First-principles data

PET-OMat-S+D3(BJ) (machine-learned potential) predicts that monoclinic NaAlSe2 in No. 15 (-0.8% biaxial strain in the (001) plane) (remark: doubtful: it relaxed to a cell whose proportions differ from the given one's by over 8%; without LO-TO splitting) has a top optical phonon of 409 cm-1. r2SCAN+U gives Cu2FeF9 in P-3m1 (remark: without LO-TO splitting) a top optical phonon of 620 cm-1. r2SCAN meta-GGA gives tetragonal Ra2AuInO4 in No. 123 (+1.5% biaxial strain in the (110) plane, other dimensions held) (remark: without LO-TO splitting) a top optical phonon of 599 cm-1. SevenNet-l3i5 (machine-learned potential) predicts that L12 TaCo3 in No. 221 (remark: without LO-TO splitting) has a top optical phonon of 265 cm-1.